Calculated properties

formula, symmetry, functional, remark, total magnetic moment per formula unit [μB]
Sc3Hf2Sb3, P6_3/mcm, r²SCAN, -, 0.00
Ni3SeS2, Imm2, r²SCAN, -, 0.76
Zr5C4O, R-3m, r²SCAN, -, 0.00
CsRb2PuF6, P21/c, r²SCAN+U, -, 5.0
GdAs, Fm-3m, HSEsol, in its own antiferromagnetic order, 0.00
V3Ru3Os2CuGe, R3m, r²SCAN, -, 0.00
Zr2Nb4Al4C9, R-3m, r²SCAN, -, 0.00
Li4SbS2Br3, P21/m, r²SCAN+D4, -, 0.00